Simulation summary

Q: What does LDA give for rhombohedral indium monoselenide?
A: The conventional cell volume (hexagonal axes, 12 atoms) is 338.5 Å³.

Q: What does PET-OMat-S (machine-learned potential) give for FeB-type TiSi [Pnma]?
A: The volume of the conventional unit cell (8 atoms) is 119.6 Å³ and the volume per atom is 14.95 Å³.

Task: estimate the r2SCAN result for NbSiP [P4/nmm, no. 129].
Answer: volume of the conventional unit cell (6 atoms) 90.95 Å³ and volume per atom 15.16 Å³

Task: estimate the r2SCAN+rVV10 result for NiRhF6 [R-3, no. 148].
Answer: volume of the conventional unit cell (hexagonal axes, 24 atoms) 273.2 Å³

Task: estimate the PBEsol result for Ni2GeSi2 [I4/mmm, no. 139].
Answer: cell volume V (Z = 2) 137.2 Å³

Task: estimate the r2SCAN+SOC result for HfZrTa2Si2 [Fmm2, no. 42].
Answer: unit cell volume 413.0 Å³, number of formula units Z 4 and volume per atom 17.21 Å³

Q: What does HSE06 give for RuCuAl [Cmcm, no. 63]?
A: The conventional cell volume (Z = 4) is 157.5 Å³.

Task: estimate the MACE-MPA-0 (machine-learned potential) result for cubic double perovskite barium zinc tungstate.
Answer: conventional cell volume (Z = 4) 563.3 Å³